Simulation summary

crystal & symmetry & system & theory & remark & result \\
\hline
PtScTaO₆ & P4₂nm & at 600 K & r²SCAN & - & phonon thermal conductivity (κ_ph) 6.9 W m-1 K-1; isotopically pure lattice thermal conductivity 6.9 W m-1 K-1; phonon thermal conductivity for a grain size of 100 nm 4.6 W m-1 K-1; lattice thermal diffusivity α_L 2.1 mm²/s; heat capacity at constant volume (C_v) 3.28 MJ/(m³ K); heat-capacity-weighted anharmonic linewidth-to-frequency ratio in percent 2.7 \\
quicklime & Pm-3m & negative charge carriers (e⁻) & r2SCAN + SOC & - & thermopower at 600 K for a doping level of 1e+18 cm⁻³ -624 μV K⁻¹; thermopower at 600 K for a doping level of 1e+19 cm⁻³ -426 μV K⁻¹; thermopower at 600 K for a doping level of 1e+20 cm⁻³ -235 μV K⁻¹; thermopower at 600 K for a doping level of 1e+21 cm⁻³ -83 μV K⁻¹ \\
PtGa26As27 & F-43m & - & r²SCAN & - & average volume per atom 22.7 Å³ per atom \\
YBi₁₂O₂₀ & I23 & - & r²SCAN & - & average volume per atom 16.1 Å³ per atom \\
Tl₃Sr₂PaO₆ & C2/m & - & r²SCAN & - & ⟨q_Bader⟩(Tl) 0.63 e; ⟨q_Bader⟩(Sr) 1.59 e; ⟨q_Bader⟩(Pa) 2.84 e; ⟨q_Bader⟩(O) -1.32 e \\
SrSc2(SeO3)4 & P-1 & - & r²SCAN & - & pressure coefficient of the band gap dE_g/dP 11.7 meV/GPa; calculated dE_g/d ln V -0.49 eV; calculated change in the smallest direct energy gap per unit volumetric strain -0.44 eV; B 42.0 GPa \\
Ra₂AmNbO₆ & Fm-3m & - & HSE06 & - & calculated bandgap energy 2.50 eV \\
Bi₅Nb₂O₁₂(10-1) & C2/m & terminated by O over O and Bi, from the bulk band edges & HSE06 & - & surface electron affinity χ 2.27 eV \\
NbV2Si6 & C222 & - & r²SCAN & - & plasma energy ħω_p 2.95 eV; root-mean-square Fermi velocity 3.02 ×10⁵ m/s; λ × ρ_0 19.1 ×10⁻¹⁶ Ω m²; ħω_p,min 2.55 eV; largest principal value of ω_p 3.58 eV; product of resistivity and electron mean free path along the most favourable axis 18.3 ×10⁻¹⁶ Ω m² \\
KSr₂NbO₅ & Immm & - & HSE06 & - & calculated direct band gap 4.36 eV; calculated E_gap with SO coupling 4.29 eV \\
Y5Si3 & P63/mcm & - & r²SCAN & - & pressure coefficient of the highest-frequency mode 5.3 cm-1/GPa; mode Grüneisen parameter of the highest-frequency phonon 1.38; γ_min for phonon modes with ω ≥ 50 cm-1 0.6; bulk modulus (K) 75 GPa \\
La5Ir2Sb & I4/mcm & - & r²SCAN & - & plasma energy ħω_p 2.18 eV; root-mean-square Fermi velocity 2.62 ×10⁵ m/s; λ × ρ_0 29.3 ×10⁻¹⁶ Ω m²; ħω_p,min 1.66 eV; largest principal value of ω_p 2.40 eV; product of resistivity and electron mean free path along the most favourable axis 24.9 ×10⁻¹⁶ Ω m² \\
ZrGeO4 & I-4m2 & - & HSE06+BSE & - & binding energy of the lowest Q = 0 exciton 0.686 eV; lowest bright exciton energy 4.513 eV; refractive index at λ = 589 nm from the Bethe–Salpeter equation 2.052 \\
BaIn₂Se₄ & Fddd & K_{Ba} center, site 8b at 0.12 0.12 0.62 & r2SCAN+rVV10 with HSE06 band edges & further charges may be stable & charge-state transition level (-/0) referenced to the VBM 0.42 eV; charge-state transition level (-/0) under the CBM 2.25 eV \\
Sc3Cu4Ge4 & Immm & Li substituting for Cu, 25% Li & PBEsol & - & mean density of states in a window of roughly ±0.4 eV centred on E_F 0.264 states/eV per atom \\
BaGdCl₅ & C2/c & - & r2SCAN+rVV10 & - & energy above hull (E_hull) 0.0 meV/atom; cohesive energy per atom 4.72 eV/atom; calculated density 4.37 g cm⁻³ \\
K₂ScSi₄O₁₀F & I4/m & - & r²SCAN & - & stiffness coefficient c11 184 GPa; stiffness coefficient c12 59.6 GPa; stiffness coefficient c13 16.9 GPa; stiffness coefficient c33 145 GPa; stiffness coefficient c44 40.5 GPa; stiffness coefficient c66 16.7 GPa \\
KLi2NpI6 & R3 & - & r2SCAN+rVV10 & - & electron DOS effective mass 21 m_0; electron effective density of states (Nc) at room temperature 2.3e+21 cm⁻³; energy offset of the next same-spin conduction band 0.05 eV; energy of the opposite-spin conduction band minimum above the CBM 0.81 eV; effective mass (holes) 17 m_0; DOS effective mass m*_DOS (holes) 6.9 m_0 \\
Sr₂Pd₂Zn & C2/c & - & r²SCAN & - & bulk modulus 54 GPa \\
AgBiS(001) & Pnma & - & r2SCAN+rVV10 & - & E_surf 0.27 J/m² \\
Ta₃NbC & C2/m & - & r²SCAN & - & hyperbolic bandwidth 0.00 eV; average interband contribution to Im(ε) in the 800–2500 nm range 34 \\
HfTi4Te10 & C2/m & - & r2SCAN+rVV10 & - & shear modulus 20 GPa; tensile modulus 50 GPa \\
amorphous Zn48In39Sn13 oxide & - & - & r²SCAN & a learned potential made the glass & dielectric constant κ (static) 15.015 \\
PdCuGe & C2/m & - & r²SCAN & - & principal EFG component V_zz at the Pd site -2.89 ×10²¹ V/m²; η of the EFG at Pd 0.65; modulus of the palladium nuclear quadrupole coupling e²Qq/h 46.1 MHz; position of the highest-frequency peak in the palladium NQR spectrum 12.9 MHz; principal EFG component V_zz at the Cu site 1.31 ×10²¹ V/m²; η of the EFG at Cu 0.51 \\
Ba₂ZnGe₂ & C2/m & - & r²SCAN & - & minimum Zn–Ge interatomic distance 2.65 Å; smallest germanium–germanium separation d_min 2.67 Å; minimum Ba–Ge interatomic distance 3.31 Å \\
MgZn₂Ti₃O₈ & C2/m & - & r2SCAN+U & - & stiffness coefficient c44 63.5 GPa; stiffness coefficient c55 64.7 GPa; stiffness coefficient c66 73.4 GPa; stiffness coefficient c15 -10.1 GPa; stiffness coefficient c25 20.6 GPa; stiffness coefficient c35 -4.0 GPa \\
Y₂TaN₃O & Immm & at 5 GPa & PBEsol & - & average volume per atom 13.1 Å³ per atom \\
Ca4InGa3 & Pmm2 & - & r²SCAN & - & principal EFG component V_zz at the In site 12.9 ×10²¹ V/m²; η of the EFG at In 0.08; modulus of the indium nuclear quadrupole coupling e²Qq/h 241 MHz; position of the highest-frequency peak in the indium NQR spectrum 40.1 MHz \\
KCoTiO₄ & I-4 & - & r2SCAN+U & - & minimum Ti–O interatomic distance 1.82 Å; minimum Co–O interatomic distance 1.84 Å; minimum K–O interatomic distance 2.82 Å \\
Ni₂IrPt & P4/mmm & - & r²SCAN & - & L* value 89; color coordinate a* 0.00; CIELAB b* 2; metric chroma C*_ab 2 \\
CdHgS2 & P3m1 & 4 + 4 superlattice & HSE06 & - & calculated bandgap energy 0.79 eV \\
trigonal Ta₂C(10-10)/cubic HoN(100) interface & - & - & r2SCAN+rVV10 & - & shortest interatomic distance across the interface 2.09 Å; interface dipole barrier 1.48 eV \\